{"compound": "MgVNi6", "space_group": "P4/mmm", "method": "r2SCAN meta-GGA", "energy above hull [meV/atom]": 8, "cohesive energy [eV/atom]": 4.45, "states at Fermi level [per eV per atom]": 0.60, "unenhanced Sommerfeld coefficient [mJ/(mol K²)]": 11.36, "density [g/cm³]": 7.91}
{"compound": "BaSnAsO", "space_group": "P63mc", "method": "r²SCAN+rVV10", "energy above hull [meV/atom]": 104, "cohesive energy [eV/atom]": 4.38, "states at Fermi level [per eV per atom]": 0.30, "unenhanced Sommerfeld coefficient [mJ/(mol K²)]": 2.80, "density [g/cm³]": 5.51, "formation energy with spin-orbit coupling [eV/atom]": -1.481}
{"compound": "LaCo3Ni2", "space_group": "#191", "method": "r2SCAN meta-GGA", "energy above hull [meV/atom]": 101, "cohesive energy [eV/atom]": 4.61, "states at Fermi level [per eV per atom]": 0.90, "unenhanced Sommerfeld coefficient [mJ/(mol K²)]": 12.78, "density [g/cm³]": 8.39}
{"compound": "Pt6ZnSn", "space_group": "#123", "method": "r2SCAN meta-GGA", "energy above hull [meV/atom]": 3, "cohesive energy [eV/atom]": 5.23, "states at Fermi level [per eV per atom]": 0.74, "unenhanced Sommerfeld coefficient [mJ/(mol K²)]": 14.00, "density [g/cm³]": 18.1, "formation energy with spin-orbit coupling [eV/atom]": -0.352}
{"compound": "CoNi3", "space_group": "#187", "system": "+1% equibiaxial strain in (0001)", "method": "PBEsol+DMFT", "electronic heat capacity coefficient γ [mJ/(mol K²)]": 74.08}
{"compound": "RbMoTeO6", "space_group": "#149", "method": "PBEsol+DMFT", "electronic heat capacity coefficient γ [mJ/(mol K²)]": 8.208}
{"compound": "HfSSe", "space_group": "#62", "method": "PET-OMAD-S (machine-learned potential)", "lowest optical phonon at the zone centre (negative if imaginary) [cm⁻¹]": 60.50, "mean linear thermal expansion coefficient at 300 K [10⁻⁶/K]": 10.23, "mean Grüneisen parameter at 300 K": 1.301, "heat capacity at constant pressure at 300 K [J/(mol K)]": 70.80, "entropy at 298.15 K [J/(mol K)]": 100.80}
{"compound": "V2MnCoIr2Al2", "space_group": "#115", "method": "r2SCAN meta-GGA", "energy above hull [meV/atom]": 44, "cohesive energy [eV/atom]": 5.47, "states at Fermi level [per eV per atom]": 0.49, "unenhanced Sommerfeld coefficient [mJ/(mol K²)]": 9.28, "density [g/cm³]": 10.28, "formation energy with spin-orbit coupling [eV/atom]": -0.621}